## C10H9NO6 (No. 2)
r²SCAN+rVV10 results
unit-cell volume (Z = 2): 475.8 Å³
volume per atom: 9.150 Å³

## MgTe (No. 216)
LDA results
unit-cell volume (8 atoms): 260.0 Å³

## rock-salt MgS
SCAN results
unit-cell volume (8 atoms): 139.2 Å³
volume per atom: 17.40 Å³

## NaIn2Sn3 (No. 164)
r²SCAN+rVV10 results
volume of the unit cell: 154.7 Å³
number of atoms in the cell: 6

## Hf2ZrSe4 (No. 1)
r²SCAN results
unit cell volume (Z = 1): 155.0 Å³

## TlCu4Ga3Cl16 (C222)
r²SCAN results
unit-cell volume (48 atoms): 1250 Å³

## SrPt2As2 (No. 14)
r²SCAN results
unit-cell volume: 401.1 Å³
number of formula units Z: 4

## Ga5Sb4P (No. 82)
r²SCAN results
volume of the conventional unit cell: 537.0 Å³
number of formula units Z: 2

## Zn3CdO4 (P-43m)
SevenNet-0 (machine-learned potential) results
volume of the conventional unit cell: 107.8 Å³
number of formula units Z: 1

## andalusite (Al2SiO5)
r²SCAN results
unit cell volume: 341.4 Å³
number of atoms in the cell: 32

## Al3GaP4 (P-43m)
PET-OMAD-S+D3(BJ) (machine-learned potential) results
volume of the unit cell: 158.9 Å³
number of atoms in the cell: 8

## Al2InNP2 (Pm)
MACE-MPA-0 (machine-learned potential) results
unit cell volume (12 atoms): 220.6 Å³
volume per atom: 18.38 Å³